TlSe-type TlInTe2
functional: r2SCAN
volume of the unit cell: 545.4 Å³
number of atoms in the cell: 16

PaNi2B2C [I4/mmm]
functional: r2SCAN
cell volume: 129.8 Å³
number of formula units Z: 2

Ca2YLu3O8 [Cm]
functional: MACE-MPA-0 (machine-learned potential)
conventional cell volume: 382.8 Å³
number of atoms in the cell: 28

HfV2Si3C6 [P31m]
functional: PBE
conventional cell volume (12 atoms): 140.5 Å³

Rb3KI4 [Cmmm]
functional: PET-MAD-S 1.6 (machine-learned potential)
unit-cell volume: 784.6 Å³
number of formula units Z: 2

Cr2NbWO8 [Cmmm]
functional: r2SCAN
unit cell volume: 255.8 Å³
number of atoms in the cell: 24
volume per atom: 10.66 Å³

FeRu2RhAl5 [Cmcm]
functional: r2SCAN
cell volume: 479.2 Å³
number of atoms in the cell: 36

BeCu2SiS4 [Aem2]
functional: PBEsol
conventional cell volume (Z = 4): 522.0 Å³

Tl3Sc3PaS8 [R-3m]
functional: r²SCAN+rVV10
cell volume V (hexagonal axes, 45 atoms): 1130 Å³

AuRhSe2 [P6_3/mmc]
functional: N12
unit cell volume (8 atoms): 173.6 Å³

CdSr2RhO5 [Immm]
functional: MACE-MPA-0 (machine-learned potential)
unit cell volume (18 atoms): 266.6 Å³

SrCP2 [R-3m]
functional: LDA
cell volume (hexagonal axes, Z = 3): 345.4 Å³
volume per atom: 28.78 Å³

TaV3Ga2C2 [P3m1]
functional: SevenNet-0 (machine-learned potential)
unit-cell volume (Z = 1): 101.8 Å³

CaB4 [Pnma]
functional: r2SCAN
unit cell volume (20 atoms): 196.6 Å³
volume per atom: 9.830 Å³

GaSb [Cmcm]
functional: PBEsol
unit cell volume: 543.4 Å³
number of formula units Z: 12
volume per atom: 22.64 Å³

Ge3SnSi2N8 [Pm]
functional: vdW-DF-C09
unit cell volume: 175.1 Å³
number of atoms in the cell: 14
volume per atom: 12.51 Å³